DFT results

Sc2Co3Ir in R-3m, (0001) surface, ending in 3 Co over Sc by r2SCAN → WF 5.0 eV
Ga2InP3 in Imm2 by r2SCAN → ρ 4.377 g/cm^3, ⟨dNN⟩ 2.388 Å, unit cell dimension a 3.951 Å, b-axis length 11.87 Å, c lattice constant 5.615 Å, ⟨dNN⟩ (P site, 4-fold coordination) 2.428 Å
ZnRuHfSc in P4mm by r2SCAN → electric field gradient Vzz at Sc -1.05 ×10²¹ V/m², EFG asymmetry parameter η at the Sc site 0.00, magnitude of the Sc quadrupole coupling constant 5.58 MHz, highest Sc NQR frequency 1.20 MHz, electric field gradient Vzz at Hf 2.78 ×10²¹ V/m², EFG asymmetry parameter η at the Hf site 0.00
C7H16NPSi in P21/m by r²SCAN+rVV10 → NN H–C separation 1.09 Å, NN N–C separation 1.30 Å, NN C–P separation 1.57 Å, NN N–Si separation 1.79 Å
Zn2BO4H in P21 by r2SCAN → mean Bader charge on zinc atoms 1.36 e, mean Bader charge on hydrogen atoms 0.61 e, mean Bader charge on boron atoms 2.42 e, mean Bader charge on oxygen atoms -1.44 e
ordered Zr0.5Ti0.5F3 in R-3m by PBEsol+DMFT → highest long-lived on-site d-electron moment in the paramagnetic (PM) phase 1.940 μ_B, maximum equal-time d-shell moment 2.003 μ_B
LuNa3I6 in C2 by r²SCAN+rVV10 → number of 5d electrons per lutetium atom in filled states 1.9, number of 4f electrons per lutetium atom in filled states 14, centre of gravity of the occupied Lu 4f states with respect to the top of the valence band -4.25 eV, number of 5p electrons per iodine atom in filled states 5.5, centre of gravity of the occupied I 5p states with respect to the top of the valence band -1.19 eV
P6/mmm MgB2(10-10) on Fm-3m ThO2(111), fit 2 by r²SCAN+rVV10 (remark: this method failed a lab check: work of separation) → work of separation per unit area 1.90 J m⁻²
PdRhCa2 in P4/mmm by r2SCAN → electric field gradient Vzz at Pd -2.94 ×10²¹ V/m², EFG asymmetry parameter η at the Pd site 0.00, magnitude of the Pd quadrupole coupling constant 46.9 MHz, highest Pd NQR frequency 14.1 MHz
ordered ZrS0.75Se0.25Te in P3m1 by r²SCAN+rVV10 → enthalpy of formation -1.4 eV per atom
Au4PtCa5 in P4/mmm by r2SCAN → Drude plasma energy ħΩ_p 5.99 eV, rms band velocity at the Fermi level 7.54 ×10⁵ m/s, ρ0λ product 11.5 ×10⁻¹⁶ Ω m², smallest intraband plasma frequency 5.97 eV, maximum plasma frequency 6.03 eV, ρ0λ along the best axis 11.3 ×10⁻¹⁶ Ω m²
film of RhSn on Si(100) by r2SCAN → interfacial energy γ 0.40 J m⁻²